ordered CdSnAs₀.₅P₁.₅ (C2) by G0W0 from r2SCAN, before the exciton => one-shot GW bandgap before subtracting the exciton binding energy 0.93 eV